First-principles data

At the hybrid DFT (HSE06) level, In4Sb3P in #8 shows a unit cell volume of 518.6 Å³ and a number of formula units Z of 2.
At the DFT (PBE) level, dysprosium titanium iron carbide (DyTiFe11C) in #44 shows a cell volume (28 atoms) of 348.6 Å³.